First-principles data

G0W0 from r²SCAN run on NaCa3SnSb (space group Pmn2_1), gap: G0W0, wavelength: 700, thickness: 500 finished: calculated band gap by G0W0 to which the spectrum is moved = 1.38 eV